Computed values

## non-crystalline La$_{2}$O$_{3}$-GeO$_{2}$-TeO$_{2}$ (molar ratio 22:11:67.1)
r2SCAN+rVV10 results
remark: a learned potential made the glass
amorphous limit of thermal conductivity (Cahill–Pohl) at 300 K: 0.57 W/(m·K)
Cahill-Pohl minimum thermal conductivity at high temperature: 0.60 W/(m·K)
compressional wave velocity: 3.37 km/s
shear wave speed: 1.81 km/s